Task: estimate the B3LYP result for L12 FePd<sub>3</sub> (space group Pm-3m).
Answer: spin moment per Fe atom 3.74 μ_B and spin moment per Pd atom 0.35 μ_B
Experiment gives it an ordered moment of 2.7 μB (Cu3Au type, for Fe) and an ordered moment of 0.51 μB (Cu3Au type, for Pd, ordered state).